Calculated properties

Formula; Space group; Functional; Result
Al3ScO6; Cm; SCAN; "unit-cell volume 192.1 Å³; number of formula units Z 2"
LiAl(CN2)2; C2/m; GGA-PBEsol; "unit-cell volume 155.8 Å³; number of atoms in the cell 16"
In16AuTi47; Cm; r²SCAN; "unit-cell volume 2339 Å³; number of atoms in the cell 128; volume per atom 18.27 Å³"
Zn4BaO5; P1; r²SCAN; "unit-cell volume 1116 Å³; number of atoms in the cell 80"
BiYNa2Se4; P2/m; HSE; unit-cell volume (8 atoms) 210.7 Å³
CuIr; P-6m2; PET-OMat-S (machine-learned potential); "unit-cell volume 26.99 Å³; number of formula units Z 1; volume per atom 13.49 Å³"
CaSr3SiGeO8; C2; r2SCAN+D3(BJ); "unit-cell volume 416.3 Å³; number of formula units Z 2"
AlIn5N4Sb2; P3m1; HSE; "unit-cell volume 228.6 Å³; number of formula units Z 1"
VCrAsO6; C2; r²SCAN; unit-cell volume (18 atoms) 173.2 Å³
HfSiC2; P3m1; r²SCAN; "unit-cell volume 52.33 Å³; number of atoms in the cell 4"
AgRbPS3; P2_1/c; r²SCAN; unit-cell volume (24 atoms) 644.2 Å³
ZnBa2Si3; Imm2; r2SCAN+rVV10; "unit-cell volume 306.8 Å³; number of atoms in the cell 12"
Mg2ZrRh4Ge; P4/mmm; LDA; "unit-cell volume 116.2 Å³; number of formula units Z 1; volume per atom 14.53 Å³"
ZnCu2SiTe4; Fmm2; PET-MAD-S 1.6 (machine-learned potential); "unit-cell volume 853.0 Å³; number of formula units Z 4"
Hf2CAs; P6_3/mmc; GGA-PBEsol; "unit-cell volume 123.5 Å³; number of atoms in the cell 8"
ZnAu2CdBa; F222; MACE-MPA-0 (machine-learned potential); unit-cell volume (Z = 4) 504.3 Å³
FeAl (iron monoaluminide); Pm-3m; rev-vdW-DF2; unit-cell volume (2 atoms) 23.36 Å³
LiKGeCl6; F-43m; r2SCAN+rVV10; "unit-cell volume 865.0 Å³; number of atoms in the cell 36"
VNb2N3; Pmn2_1; PET-MAD-S 1.6 (machine-learned potential); "unit-cell volume (12 atoms) 122.1 Å³; volume per atom 10.17 Å³"
ScGeSbTe4; R3m; vdW-DF-C09; unit-cell volume (hexagonal axes, 21 atoms) 627.2 Å³
FeAl2; Fddd; B3PW91; "unit-cell volume 298.5 Å³; number of formula units Z 8"
CdLi2SiSe3Te; Cm; optB88-vdW; "unit-cell volume 413.1 Å³; number of formula units Z 2; volume per atom 25.82 Å³"
PtLaO4; P-1; GGA-PBEsol; "unit-cell volume 84.52 Å³; number of atoms in the cell 6"
Co3FeNb2; P6_3/mmc; r²SCAN; unit-cell volume (12 atoms) 157.6 Å³